* ThAuGa (space group P6₃mc): r²SCAN atomic volume 22.8 Å³ per atom
* ordered CdS₀.₅Se₀.₅ (space group P4̄m2): GGA-PBE electron effective mass 0.08 m_0